DFT-HSE06 predicts that MnKCsCl4 (P21/m) has a magnitude of the largest Mn magnetic moment within atomic spheres of 4.28 Bohr magnetons.
DFT-r2SCAN gives ScYCF2 (P3m1) an in-plane (ab) hole effective mass of 1.5 m₀ and a hole effective mass along the c axis of 33 m₀.
r2SCAN + SOC predicts that conduction electrons in TlNaCs2F6 (Fm-3m) has a thermopower S with 1e+18 carriers/cm³ at 600 K of -554 μV/K, a thermopower S with 1e+19 carriers/cm³ at 600 K of -358 μV/K, a thermopower S with 1e+20 carriers/cm³ at 600 K of -173 μV/K and a thermopower S with 1e+21 carriers/cm³ at 600 K of -49 μV/K.
DFT-r2SCAN predicts that Zr2O (P42/mnm) has an absorptive part of the interband relative permittivity at 3 eV of 16 and an absorptive part of the interband relative permittivity at 5 eV of 9.2.
DFT-r2SCAN gives HfNb2Ga2 (P4/mbm) (remark: metallic, and in good metals electrons carry most of the heat) a B/G of 1.50, a longitudinal speed of sound of 5.62 km s⁻¹, a transverse sound velocity of 3.33 km s⁻¹, a mean sound speed of 3.69 km s⁻¹, a Debye temp. of 424 K and a minimum lattice thermal conductivity κ_min of 1.0 W/mK.
DFT-r2SCAN gives TlCsF4 (Pbcm) a calculated VBM–CBM gap of 3.40 eV.
DFT-r2SCAN gives Cu2Co7Zr3 (R-3m) an enthalpy of formation of -0.16 eV per atom.
DFT-r2SCAN gives HfLa2CaO6 (R3) a calculated VBM–CBM gap of 5.09 eV.
r2SCAN+rVV10 predicts that Sr2IrC (Immm) has an average volume per atom of 29.3 Å³/atom.
DFT-HSE06 predicts that TiBrCl2 (Amm2) has a calculated minimum direct energy gap of 2.46 eV.
DFT-r2SCAN gives Ga3RhSc2 (P63/mmc) a mean interband ε″ (800–2500 nm) of 38.
DFT-r2SCAN predicts that Al2InY6 (Immm) has an optical reflectivity R at 450 nm of 45 %, an optical reflectivity R at 550 nm of 50 %, an optical reflectivity R at 633 nm of 56 % and an optical reflectivity R at 650 nm of 56 %.
DFT-r2SCAN predicts that Si substituting for Te in MgTe (F-43m) (1 in 16) has a substitution energy E_sub of 4.90 eV.
DFT-r2SCAN gives AgAsF7 (Imma) a formation energy relative to the convex hull of 0.0 meV atom⁻¹, a cohesive energy of 3.29 eV per atom and a ρ_calc of 3.80 g/cc.
DFT-r2SCAN predicts that MgYSe2 (R3m) has a site-projected magnetic moment of Y of 0.34 Bohr magnetons.
DFT-HSE06 predicts that an indium interstitial in WIn6O12 (R-3) (remark: further charges may be stable) has a ZPL for capture of a valence-band hole (initial charge state +2) of 3.39 eV, a relaxation energy for hole capture in charge state +2 of 1.00 eV, an average phonon energy for hole capture in charge state +2 of 73 meV, a lower limit of the Huang-Rhys parameter for hole capture at q = +2 of 13.8, a ΔE_b (classical, nonradiative hole capture, q = +2) of 1.43 eV and a luminescence peak if a centre of charge +2 captures a hole radiatively of 2.39 eV.
DFT-r2SCAN gives ScY2Ge2 (Immm) a n(Ge 4p) per atom summed over filled states of 3.2 and a Ge 4p-band center vs. E_F (occupied states) of -2.65 eV.
DFT-r2SCAN gives monoclinic lithium carbonate a formation energy relative to the convex hull of 0.0 meV atom⁻¹, a cohesive energy of 5.24 eV per atom and a ρ_calc of 2.12 g/cc. In experiments on Li2CO3 (C2/c), the density is 2.11 g/cm³ (273 K).
DFT-r2SCAN gives AgSrTeCl (P4/nmm) an enthalpy of formation of -1.60 eV per atom.
r2SCAN+rVV10, from the Fermi surface predicts that LiW3Te3 (P63/m) has an average Drude plasma frequency of 1.78 eV.
DFT-r2SCAN gives Ag5Hf (P4/mmm) an average volume per atom of 18.0 Å³/atom.
DFT-r2SCAN gives C36 Ni2Mg (P63/mmc) a ρλ along the worst axis of 23.7 ×10⁻¹⁶ Ω m² and a degree of spin polarization of the current of 11 %.
DFT-r2SCAN gives AlFeSc (Amm2) a fractional change in magnetic moment per fractional change in volume of 1.12 and a modulus of hydrostatic compression of 102 GPa.
r2SCAN+rVV10 gives PtGeO4 (C2/m) (600 K) a grain-interior phonon thermal conductivity parallel to a at 100 nm grain size of 5.5 W/mK, a b-axis κ_ph within one 100 nm crystallite of 26 W/mK and a lattice thermal conductivity κ_L of an individual 100 nm crystallite along the c axis of 18 W/mK.